Calculated properties

MACE-MPA-0+D3(BJ) (machine-learned potential) run on Al2 C1 Te1 (R3m, rhombohedral) finished: volume of the conventional unit cell (hexagonal axes) = 218.2 Å³, number of formula units Z = 3
r2SCAN meta-GGA run on Al2 Ga1 In1 O6 (P-3m1, trigonal) finished: volume of the conventional unit cell = 101.8 Å³, number of atoms in the cell = 10
PET-OMAD-S (machine-learned potential) run on ordered LiI0.75Cl0.25 (Pm-3m, cubic) finished: volume of the conventional unit cell = 189.6 Å³, number of atoms in the cell = 8, volume per atom = 23.70 Å³
r2SCAN meta-GGA run on S7 Se1 Sn3 Zr1 (R3m, rhombohedral) finished: volume of the conventional unit cell (hexagonal axes, Z = 3) = 874.3 Å³
HSE06 hybrid DFT run on Ag2 Ba1 S2 (P-3m1, trigonal) finished: volume of the conventional unit cell = 120.8 Å³, number of formula units Z = 1
r²SCAN+rVV10 run on As4 Se5 Te1 (P1, triclinic) finished: volume of the conventional unit cell = 277.5 Å³, number of formula units Z = 1
DFT (PBEsol) run on Bi2 Ca1 Co1 Ni1 (I-4m2, tetragonal) finished: volume of the conventional unit cell = 218.7 Å³, number of atoms in the cell = 10
MACE-MPA-0+D3(BJ) (machine-learned potential) run on Ga3 In3 P2 Sb4 (Cm, monoclinic) finished: volume of the conventional unit cell = 680.9 Å³, number of atoms in the cell = 24, volume per atom = 28.37 Å³
PET-OMAD-S (machine-learned potential) run on Cu1 Te2 Ti6 (P-62m, hexagonal) finished: volume of the conventional unit cell = 153.9 Å³, number of atoms in the cell = 9, volume per atom = 17.10 Å³
r2SCAN meta-GGA run on Bi2 Ti6 V1 (P-62m, hexagonal) finished: volume of the conventional unit cell (9 atoms) = 170.0 Å³
EAM (force field) run on Cu4 Fe1 (R-3m, rhombohedral) finished: volume of the conventional unit cell (hexagonal axes, 15 atoms) = 177.4 Å³
LAK run on Al4 As1 P3 (P-43m, cubic) finished: volume of the conventional unit cell = 171.4 Å³, number of formula units Z = 1, volume per atom = 21.42 Å³
r²SCAN+rVV10 run on As1 Au2 Ga2 P2 Sb1 (P2, monoclinic) finished: volume of the conventional unit cell = 180.2 Å³, number of formula units Z = 1, volume per atom = 22.53 Å³
r²SCAN+rVV10 run on Ge1 S4 Ta1 (P2_1/m, monoclinic) finished: volume of the conventional unit cell (Z = 2) = 238.3 Å³
r2SCAN meta-GGA run on Au3 Fe1 Ti4 (P4/mmm, tetragonal) finished: volume of the conventional unit cell = 126.1 Å³, number of atoms in the cell = 8, volume per atom = 15.76 Å³
PET-OMAD-S+D3(BJ) (machine-learned potential) run on ordered CdTe0.5S0.5 (P-4m2, tetragonal) finished: volume of the conventional unit cell = 112.9 Å³, number of atoms in the cell = 4
r2SCAN meta-GGA run on P1 Ru2 (P-62m, hexagonal) finished: volume of the conventional unit cell = 118.5 Å³, number of atoms in the cell = 9
r2SCAN meta-GGA run on CaPd6As4 (P-6m2) finished: volume of the conventional unit cell (11 atoms) = 185.9 Å³
r²SCAN-L run on K2NaTa3O9 (P-3m1) finished: volume of the conventional unit cell = 190.1 Å³, number of formula units Z = 1, volume per atom = 12.67 Å³
r²SCAN+rVV10 run on CsGaTe2 (C2/c) finished: volume of the conventional unit cell (Z = 4) = 634.4 Å³
DFT (PBE) run on AgAl5Te8 (F-43m) finished: volume of the conventional unit cell = 1610 Å³, number of formula units Z = 4
r2SCAN meta-GGA run on Bi-I finished: volume of the conventional unit cell (hexagonal axes) = 219.5 Å³, number of atoms in the cell = 6, volume per atom = 36.58 Å³
r²SCAN+D3(BJ) run on TiS2 (R3m) finished: volume of the conventional unit cell (hexagonal axes) = 172.0 Å³, number of atoms in the cell = 9
r2SCAN meta-GGA run on FrLuS2 (P63/mmc) finished: volume of the conventional unit cell (8 atoms) = 228.6 Å³